Calculated properties

| Compound | Space group | System | Functional | Remark | Thermoelectric power at 900 K and a carrier density of 1e+18 cm⁻³ [μV K⁻¹] | Thermoelectric power at 900 K and a carrier density of 1e+19 cm⁻³ [μV K⁻¹] | Thermoelectric power at 900 K and a carrier density of 1e+20 cm⁻³ [μV K⁻¹] | Thermoelectric power at 900 K and a carrier density of 1e+21 cm⁻³ [μV K⁻¹] |
|---|---|---|---|---|---|---|---|---|
| orthorhombic Ag2 S2 Sn1 Te1 | Imm2 | holes | r²SCAN with spin–orbit coupling | The undoped crystal's own electrons and holes change the coefficient by 10 μV/K or more up to 10¹⁹ per cm³ at 600 K and up to 10¹⁹ at 900 K, and the second set's often at heavier doping and lower temperature too. Those values, of which some even have their sign reversed, hang on the gap, and on giving electrons and holes the same relaxation time. r2SCAN usually makes a gap too narrow. HSE06 gives these bands a gap of 0.94 eV | -106 | 204 | 263 | 113 |